Computed values

According to DFT-PBEsol, CSi3 (space group P-4m2) has a volume of the conventional unit cell (8 atoms) of 117.1 Å³.
According to PET-OMat-S (machine-learned potential), Ni4Pt2PdMn (space group Pmm2) has a cell volume V of 103.7 Å³, a number of atoms in the cell of 8 and a volume per atom of 12.97 Å³.
According to HSEsol, Ba15CrSn8Te24 (space group P1) has a volume of the conventional unit cell of 1890 Å³, a number of atoms in the cell of 48 and a volume per atom of 39.38 Å³.
According to PET-OMat-S+D3(BJ) (machine-learned potential), C2H12Ga2N2 (space group P2_1/c) has a unit-cell volume of 351.6 Å³, a number of formula units Z of 2 and a volume per atom of 9.767 Å³.
At the SevenNet-0 (machine-learned potential) level, Ni5Pd (space group P-3m1) shows a unit cell volume of 70.46 Å³ and a number of atoms in the cell of 6.
At the SevenNet-0 (machine-learned potential) level, SnIn5AgCu (space group P4mm) shows a cell volume V of 189.4 Å³ and a number of atoms in the cell of 8.
At the PET-OMat-S (machine-learned potential) level, FePt2Hg (space group P4/mmm) shows a cell volume of 64.68 Å³ and a number of formula units Z of 1.
At the DFT (r2SCAN) level, ZnSc3B4 (space group P-6m2) shows a unit-cell volume (8 atoms) of 100.0 Å³.